First-principles data

* Sn3Sb2Se6 in P-31m, +2.25% shear strain between [11-20] and [0001]: HSE06 calculated band gap 0.00 eV